| compound | symmetry | system | theory | remark | result |
|---|---|---|---|---|---|
| L12 Pt3Zn | - | neutral missing platinum atom (v_Pt), Pt-rich regime | r²SCAN | - | unrelaxed formation energy 1.58 eV; change of net moment 0.0 μB |
| Ga(IO3)3 | P63 | electrons | HSE06 + SOC | - | Seebeck coefficient at 300 K (doping 1e+18 per cm³) -580 μV/K; Seebeck coefficient at 300 K (doping 1e+19 per cm³) -385 μV/K; Seebeck coefficient at 300 K (doping 1e+20 per cm³) -208 μV/K; Seebeck coefficient at 300 K (doping 1e+21 per cm³) -42 μV/K |
| Ta2Nb5Co6 | R-3m | - | r²SCAN | - | mean Bader charge (Ta) 0.61 e; mean Bader charge (Nb) 0.66 e; mean Bader charge (Co) -0.75 e |
| NaInSi2O6 pyroxene | - | - | r²SCAN | - | elongation of the equilibrium shape 1.25; flatness of the equilibrium shape 1.04; share of the equilibrium shape on its main form of face 45 %; mean surface energy of the equilibrium shape 1.004 J/m²; formation energy of a 5 nm particle -2.538 eV per atom; sphericity of the equilibrium shape 0.87 |
| Rh(001) on LiNbO3(11−20) (lithium niobate structure) | - | - | r²SCAN+rVV10 | - | spacing 1.55 Å |
| rock-salt MgO | - | vacancy–hydrogen complex (v_O–H_i) | HSE06 | the atom fills the vacancy | binding energy (positive if they attract) (Fermi level at mid-gap) 3.48 eV; binding energy (positive if they attract) (Fermi level at the conduction band's bottom) 0.60 eV; binding energy (positive if they attract) (between neutral defects) 2.97 eV |
| ZrRu3C | Pm-3m | - | r²SCAN | - | plasma energy in r2SCAN 4.18 eV; resistivity at 300 K of a square wire 8 nm wide in r2SCAN 36.9 μΩ cm; phonon-limited resistivity at 77 K by Ziman's formula 1.35 μΩ cm; Drude lifetime of the electrons at 300 K in r2SCAN 24.2 fs; rise of the phonon-limited resistivity with temperature at 300 K in r2SCAN 0.380 % per K; ratio of the highest to the lowest resistivity by direction in r2SCAN 1.00 |
| amorphous (SnO2)0.684(In2O3)0.316 | - | - | r²SCAN with HSE06's shift | a learned potential made the glass | refractive index at 633 nm 2.105 |
| I-42d CuGaS2(101) on P-4m2 AlInP2(100) [zincblende (110)] | - | - | r²SCAN+rVV10 | - | work of separation 1.13 J/m²; shortest distance across 2.17 Å; interface dipole -0.02 eV |
| RhAsSe | #198 | - | r²SCAN | - | field gradient Vzz (Rh) -4.50 ×10²¹ V/m²; field gradient's asymmetry (Rh) 0.00; field gradient Vzz (As) 23.7 ×10²¹ V/m²; field gradient's asymmetry (As) 0.00; quadrupole coupling size (As) 178 MHz; highest NQR line (As) 89.2 MHz |
| C14H22Cd2N6O12 | P-1 | - | HSE06 | - | computed band gap 4.66 eV |
| Ca2ZnPN | #11 | at 600 kelvin | r²SCAN | - | frequency below which heat is carried in 100 nm grains (50%) 80 cm-1; frequency below which heat is carried in 100 nm grains (90%) 207 cm-1 |
| Sr4Mn3O8Cl2 | #139 | - | r²SCAN+U | - | electron density of states mass 0.82 m_e; effective density of conduction states at 300 K 1.9e+19 per cm³; distance to the next conduction band of its spin 0.46 eV; hole mass 4.9 m_e; hole density of states mass 4.0 m_e; effective density of valence states at 300 K 2e+20 per cm³ |
| AgZn4 | Immm | - | r²SCAN | metallic, and in good metals electrons carry most of the heat | bulk over shear modulus 4.05; longitudinal sound speed 3.89 km/s; transverse sound speed 1.68 km/s; mean sound speed 1.89 km/s; Debye temperature 230 K; minimum lattice thermal conductivity 0.67 W/(m K) |
| Sr3Pt2Sn3 | Cmcm | - | r²SCAN | - | states at the Fermi level 0.62 per eV per atom |
| BaCaSi4 | #55 | - | r²SCAN | - | states at the Fermi level per eV per atom of its element (Ba 5d) 0.51; states at the Fermi level per eV per atom of its element (Ca 3d) 0.47; states at the Fermi level per eV per atom of its element (Si 3p) 0.29 |
| InGa3Al3N7 | #160 | - | PET-OMAD-S (machine-learned potential) | - | elastic constant C44 77.31 GPa; Poisson's ratio (Hill average) 0.277; Vickers hardness (empirical estimate) 13.96 GPa; longitudinal speed of sound in a polycrystal 7.615 km/s; transverse speed of sound in a polycrystal 4.230 km/s; elastic Debye temperature 620.5 K |
| CaNiBN | #129 | - | r²SCAN | - | unscreened plasma energy of free electrons 2.44 eV; least unscreened plasma energy over polarisations 0.84 eV; sunlight absorbed by an opaque piece 57 %; daylight through a 10 nm film 37 %; mean interband ε2 from 800 to 2500 nm 5.4 |
| CaAgAl4 | F-43m | - | mBEEF | - | computed band gap 0.00 eV |
| Ba3Ca2Ge2N6 | #15 | - | r²SCAN | - | energy above hull 0.0 meV/atom; cohesive energy 4.43 eV/atom; density 5.07 g/cm³ |
| WHCl6 | #2 | - | r²SCAN+U+rVV10 | - | magnetic moment 0.00 μB/atom |
| Sc4MnNi | #216 | - | r²SCAN | - | computed band gap 0.00 eV |
| MgNiF6 | #148 | - | r²SCAN+U shifted to the HSE06 gap | - | onset of direct absorption at 1 per μm 4.23 eV; computed onset above band gap 0.06 eV; onset of direct absorption at 10 per μm 4.37 eV; direct absorption at 589 nm 0.00 per μm; efficiency of an ideal solar cell 0.5 μm thick by direct absorption 0.0 % |
| Ca2MgSb2 | Cmc21 | - | r²SCAN+rVV10 | - | electrons per atom (filled shells, Sb 5s) 1.8; band centre from the valence band top (filled shells, Sb 5s) -8.86 eV; electrons per atom (filled shells, Sb 5p) 4.9; band centre from the valence band top (filled shells, Sb 5p) -1.90 eV |
| Ca2Rh2GeSi | #99 | - | r²SCAN | - | states at the Fermi level per eV per atom of its element (Ca 3d) 0.49; states at the Fermi level per eV per atom of its element (Rh 4d) 0.35; states at the Fermi level per eV per atom of its element (Ge 4s) 0.031; states at the Fermi level per eV per atom of its element (Ge 4p) 0.35; states at the Fermi level per eV per atom of its element (Si 3p) 0.32 |
| Ag2CrCl6 | P-1 | - | HSE06 with spin-orbit coupling where it matters, at 300 K | without spin-orbit coupling | density-of-states mass of the electrons in HSE06 5.63 mₑ |
| Hf5Si3 | P63/mcm | interstitial O | r²SCAN | - | binding energy of one added O atom 5.55 eV; volume that one added O atom takes up -3.4 Å³; change of the cell's net moment with one O atom added 0.00 μB |
| Sc11Ni4Al9 | #65 | - | r²SCAN | - | states at the Fermi level 0.47 per eV per atom |
| HfS2 | #166 | electron trapped by its own lattice distortion | r²SCAN+rVV10 | no self-trapped carrier was found | trapping energy 0.00 eV |
| Zr2HfN | Immm | on the lattice of Zr2TiN | HISS | - | computed band gap 0.00 eV |
| Zn6P5 | R-3c | - | r²SCAN | - | computed band gap 0.00 eV |
| SbF5 | C2/c | (510) surface, ending in F (out of 5 F) over 2 F (out of 5 F), 3 F (out of 5 F), 2 Sb, 4 F (out of 5 F) and 5 F, from the bulk band edges | HSE06 | - | surface ionization energy 12.22 eV |